First-principles data

We ran PET-OMAD-S (machine-learned potential) on monoclinic Al6Cu2Ir [P2/m, no. 10] and found that its unit cell volume (9 atoms) is 145.9 Å³.

We ran r2SCAN+U on tetragonal Cl6CrK2V [I4/m, no. 87] and found that its unit cell volume (Z = 2) is 485.8 Å³.